Compound, Symmetry, Case, Theory, Mean distance from Nb to its 12 nearest neighbours [Å]
orthorhombic ordered Ta0.5Nb0.5FeNi2, "Pmma, #51", "m/n superlattice, m = 2, n = 2", PBEsol, 2.558